Calculated properties

We ran r2SCAN+rVV10 on SrPt2SnBi [P21/m] and found that its DOS at EF is 0.45 per eV per atom.
When triclinic NiSi4P4 [P1, No. 1] is calculated with DFT (r2SCAN), the Ni 3d contribution to N(EF) in states per eV per Ni atom is 0.16, the Si 3p contribution to N(EF) in states per eV per Si atom is 0.045 and the P 3p contribution to N(EF) in states per eV per P atom is 0.033.